Calculated properties

Formula  Symmetry  Functional  Remark  Result
GaAlN2  P3m1  PET-OMat-S (machine-learned potential)  -  unit cell volume 44.74 Å³; number of formula units Z 1
Ta3TiRu4  Im-3m, No. 229  PBEsol  -  volume of the conventional unit cell 242.8 Å³; number of atoms in the cell 16
NbCo5  Cmmm  HSE06  doubtful: the cell isn't fully relaxed  cell volume (Z = 2) 152.2 Å³; volume per atom 12.69 Å³
Ba2NiWO6  Fm-3m, No. 225  PBEsol  -  volume of the conventional unit cell (Z = 4) 516.6 Å³